## CaCrF₆ [R3̄m, #166]
hybrid DFT (HSE06) results
remark: doubtful: the run may have ended in a false, metastable or unconverged electronic or spin state
largest spin moment on one atom: 2.102 μB